Calculated properties

WC run on Ga₂Se₂Te in C2/m, no. 12 finished: conventional cell volume = 235.5 Å³, number of formula units Z = 2
MACE-MPA-0 (machine-learned potential) run on Tl₂Zn₃N₂Te in P6/mmm, no. 191 finished: cell volume = 202.7 Å³, number of atoms in the cell = 8
r2SCAN+rVV10 run on Cs4Au3F in I-4m2 finished: unit-cell volume (16 atoms) = 577.8 Å³
r2SCAN+U run on Tl3Cd2VF9 in P-3m1 finished: cell volume V = 244.0 Å³, number of atoms in the cell = 15